Computed values

crystal & symmetry & method & result \\
\hline
rhombohedral ReBaSbO7 & R-3 & r²SCAN & unit cell volume (hexagonal axes, 60 atoms) 934.8 Å³ \\
CuInTe2 & R3m & GGA-PBEsol & volume of the conventional unit cell (hexagonal axes) 353.9 Å³; number of formula units Z 3 \\
cubic Ga3BAs4 & P-43m & GGA-PBE & unit cell volume (8 atoms) 167.9 Å³; volume per atom 20.99 Å³ \\
monoclinic ZrMg3O5 & Pc & r²SCAN & unit cell volume (Z = 8) 756.0 Å³; volume per atom 10.50 Å³ \\
trigonal WMnPbO6 & P312 & MACE-MPA-0 (machine-learned potential) & volume of the unit cell (Z = 1) 126.2 Å³; volume per atom 14.03 Å³ \\
orthorhombic Ti3C & Pnma & r2SCAN+rVV10 & unit-cell volume 212.1 Å³; number of atoms in the cell 16 \\
trigonal Ti2ZrC3 & P-3m1 & r²SCAN & conventional cell volume (Z = 1) 66.78 Å³; volume per atom 11.13 Å³ \\
rock salt SrTe & Fm-3m & PET-OMAD-S (machine-learned potential) & unit cell volume (Z = 4) 288.4 Å³ \\